Simulation summary

At the Boltzmann equation in r2SCAN level, RbScTe₂ in R3̄m shows a r2SCAN BTE coherent share of κ_lat at 300 K of 3.50 %, a highest-to-lowest directional ratio of lattice thermal conductivity κ_l at 300 K obtained by solving the BTE with r2SCAN force constants of 1.29, a worst-direction phonon thermal conductivity k_ph at 300 K (Boltzmann transport, r2SCAN) of 2.22 W m⁻¹ K⁻¹, a r2SCAN Boltzmann-equation mean phonon linewidth relative to frequency at 300 K of 2.21 % and a directionally averaged lattice contribution to the thermal conductivity at 300 K (DFT, r2SCAN) of 2.65 W m⁻¹ K⁻¹.
According to Boltzmann equation in r2SCAN, stannite CuZn₂InSe₄ has a r2SCAN BTE coherent share of κ_lat at 300 K of 1.75 %, a highest-to-lowest directional ratio of lattice thermal conductivity κ_l at 300 K obtained by solving the BTE with r2SCAN force constants of 1.00, a worst-direction phonon thermal conductivity k_ph at 300 K (Boltzmann transport, r2SCAN) of 8.21 W m⁻¹ K⁻¹, a r2SCAN Boltzmann-equation mean phonon linewidth relative to frequency at 300 K of 1.82 %, a r2SCAN BTE lattice thermal conductivity at 300 K, averaged over x, y and z of 8.23 W m⁻¹ K⁻¹ and a r2SCAN orientationally averaged lattice thermal conductivity κ_lat for 20 nm grains at 300 K of 1.98 W m⁻¹ K⁻¹.
According to Boltzmann equation in r2SCAN, ScTa3O9 in P21/m has a r2SCAN BTE coherent share of κ_lat at 300 K of 20.69 %, a highest-to-lowest directional ratio of lattice thermal conductivity κ_l at 300 K obtained by solving the BTE with r2SCAN force constants of 2.14, a lattice thermal conductivity along the least conductive direction at 300 K (r2SCAN) of 2.38 W m⁻¹ K⁻¹, a r2SCAN Boltzmann-equation mean phonon linewidth relative to frequency at 300 K of 3.84 % and a r2SCAN BTE lattice thermal conductivity at 300 K, averaged over x, y and z of 3.47 W m⁻¹ K⁻¹.
According to Boltzmann equation in r2SCAN+rVV10, AgAlGeTe4 in I-4 has a r2SCAN BTE coherent share of κ_lat at 300 K of 1.86 %, a highest-to-lowest directional ratio of lattice thermal conductivity κ_l at 300 K obtained by solving the BTE with r2SCAN force constants of 1.01, a worst-direction phonon thermal conductivity k_ph at 300 K (Boltzmann transport, r2SCAN) of 2.48 W m⁻¹ K⁻¹, a r2SCAN Boltzmann-equation mean phonon linewidth relative to frequency at 300 K of 1.47 % and a r2SCAN BTE lattice thermal conductivity at 300 K, averaged over x, y and z of 2.48 W m⁻¹ K⁻¹.
At the Boltzmann equation in r2SCAN+rVV10 level, Ag₂HgGeTe₄ in I4̄ shows a r2SCAN BTE coherent share of κ_lat at 300 K of 25.70 %, a highest-to-lowest directional ratio of lattice thermal conductivity κ_l at 300 K obtained by solving the BTE with r2SCAN force constants of 1.45, a worst-direction phonon thermal conductivity k_ph at 300 K (Boltzmann transport, r2SCAN) of 0.30 W m⁻¹ K⁻¹, a r2SCAN Boltzmann-equation mean phonon linewidth relative to frequency at 300 K of 7.29 %, a r2SCAN BTE lattice thermal conductivity at 300 K, averaged over x, y and z of 0.39 W m⁻¹ K⁻¹ and an average κ_lat (r2SCAN+vdW, 300 K, grain size 20 nm) of 0.298 W m⁻¹ K⁻¹.
According to Boltzmann equation in r2SCAN+rVV10, PbSn2GeTe4 in Cm has a r2SCAN BTE coherent share of κ_lat at 300 K of 20.02 %, a highest-to-lowest directional ratio of lattice thermal conductivity κ_l at 300 K obtained by solving the BTE with r2SCAN force constants of 1.30, a worst-direction phonon thermal conductivity k_ph at 300 K (Boltzmann transport, r2SCAN) of 0.97 W m⁻¹ K⁻¹, a r2SCAN Boltzmann-equation mean phonon linewidth relative to frequency at 300 K of 3.81 % and a r2SCAN BTE lattice thermal conductivity at 300 K, averaged over x, y and z of 1.15 W m⁻¹ K⁻¹.
Experimentally, BAs (F-43m) has a thermal conductivity of 11.4 W/(cm K), or 1140 W/(m K) (zincblende). According to Boltzmann equation in r2SCAN, cubic BAs has a r2SCAN BTE coherent share of κ_lat at 300 K of 0.04 %, a highest-to-lowest directional ratio of lattice thermal conductivity κ_l at 300 K obtained by solving the BTE with r2SCAN force constants of 1.00, a lattice thermal conductivity along the least conductive direction at 300 K (r2SCAN) of 1408.40 W m⁻¹ K⁻¹, a r2SCAN Boltzmann-equation mean phonon linewidth relative to frequency at 300 K of 0.03 % and a r2SCAN BTE lattice thermal conductivity at 300 K, averaged over x, y and z of 1408.43 W m⁻¹ K⁻¹.
At the Boltzmann equation in r2SCAN level, Y₂IrO₆ in P2₁/c shows a r2SCAN BTE coherent share of κ_lat at 300 K of 8.78 % and a r2SCAN Boltzmann-equation mean phonon linewidth relative to frequency at 300 K of 2.71 %.
According to Boltzmann equation in r2SCAN, Ca₄Al₂Si₂O₁₁ in C2 has a r2SCAN BTE coherent share of κ_lat at 300 K of 25.80 %, a highest-to-lowest directional ratio of lattice thermal conductivity κ_l at 300 K obtained by solving the BTE with r2SCAN force constants of 1.19, a worst-direction phonon thermal conductivity k_ph at 300 K (Boltzmann transport, r2SCAN) of 3.21 W m⁻¹ K⁻¹, a r2SCAN Boltzmann-equation mean phonon linewidth relative to frequency at 300 K of 2.89 % and a directionally averaged lattice contribution to the thermal conductivity at 300 K (DFT, r2SCAN) of 3.49 W m⁻¹ K⁻¹.
According to Boltzmann equation in r2SCAN, vysotskite (PdS) has a r2SCAN BTE coherent share of κ_lat at 300 K of 1.00 %, a highest-to-lowest directional ratio of lattice thermal conductivity κ_l at 300 K obtained by solving the BTE with r2SCAN force constants of 1.30, a worst-direction phonon thermal conductivity k_ph at 300 K (Boltzmann transport, r2SCAN) of 18.15 W m⁻¹ K⁻¹, a r2SCAN Boltzmann-equation mean phonon linewidth relative to frequency at 300 K of 0.30 % and a directionally averaged lattice contribution to the thermal conductivity at 300 K (DFT, r2SCAN) of 21.79 W m⁻¹ K⁻¹.
At the Boltzmann equation in r2SCAN+rVV10 level, Cs₅RbIn₂Bi₂As₂ in Cm shows a r2SCAN BTE coherent share of κ_lat at 300 K of 31.64 %, a highest-to-lowest directional ratio of lattice thermal conductivity κ_l at 300 K obtained by solving the BTE with r2SCAN force constants of 2.12, a worst-direction phonon thermal conductivity k_ph at 300 K (Boltzmann transport, r2SCAN) of 0.19 W m⁻¹ K⁻¹, a r2SCAN Boltzmann-equation mean phonon linewidth relative to frequency at 300 K of 4.71 % and an average lattice thermal conductivity at 300 K (r2SCAN+rVV10) of 0.28 W m⁻¹ K⁻¹.
According to Boltzmann equation in r2SCAN+rVV10, MnIrBr₆ in C2/m (remark: relaxed again into space group P-31m, with a volume 8% smaller than its try's) has a r2SCAN BTE coherent share of κ_lat at 300 K of 4.00 %.
At the Boltzmann equation in r2SCAN level, La₃BeCrS₇ in P6₃ shows a r2SCAN BTE coherent share of κ_lat at 300 K of 9.39 % and a mean phonon Γ/ω (r2SCAN, 300 K) of 1.6 %.
Experimentally, Al2TiO5 (Cmcm) has a thermal conductivity of 2 W/(m K). According to Boltzmann equation in r2SCAN, β-Al₂TiO₅ in Cmcm has a r2SCAN BTE coherent share of κ_lat at 300 K of 6.71 %, a highest-to-lowest directional ratio of lattice thermal conductivity κ_l at 300 K obtained by solving the BTE with r2SCAN force constants of 1.13, a worst-direction phonon thermal conductivity k_ph at 300 K (Boltzmann transport, r2SCAN) of 11.72 W m⁻¹ K⁻¹, a r2SCAN Boltzmann-equation mean phonon linewidth relative to frequency at 300 K of 2.40 %, a r2SCAN BTE lattice thermal conductivity at 300 K, averaged over x, y and z of 12.46 W m⁻¹ K⁻¹ and a r2SCAN orientationally averaged lattice thermal conductivity κ_lat for 20 nm grains at 300 K of 4.68 W m⁻¹ K⁻¹.
At the Boltzmann equation in r2SCAN+rVV10 level, WSi4As2P4 in P-6m2 shows a r2SCAN BTE coherent share of κ_lat at 300 K of 0.14 %, a κ_lat anisotropy (most conductive over least conductive direction) at T = 300 K in r2SCAN with a dispersion correction of 45.0, a worst-direction phonon thermal conductivity k_ph at 300 K (Boltzmann transport, r2SCAN) of 2.02 W m⁻¹ K⁻¹, a r2SCAN+vdW average phonon linewidth-to-frequency ratio at 300 K of 0.3 % and a r2SCAN BTE lattice thermal conductivity at 300 K, averaged over x, y and z of 61.21 W m⁻¹ K⁻¹.
Measurements on ZrO2 (P42/nmc) find a thermal conductivity of 3 W/(m K) (tetragonal (Y-TZP), ceramic, yttria-stabilised). According to Boltzmann equation in r2SCAN, ZrO2 in P42/nmc has a r2SCAN BTE coherent share of κ_lat at 300 K of 8.57 %, a κ_ph anisotropy (most conductive over least conductive direction) at T = 300 K in r2SCAN of 1.38, a lattice thermal conductivity along the least conductive direction at 300 K (r2SCAN) of 4.41 W m⁻¹ K⁻¹, a mean phonon Γ/ω (r2SCAN, 300 K) of 5.1 % and a r2SCAN BTE lattice thermal conductivity at 300 K, averaged over x, y and z of 5.53 W m⁻¹ K⁻¹.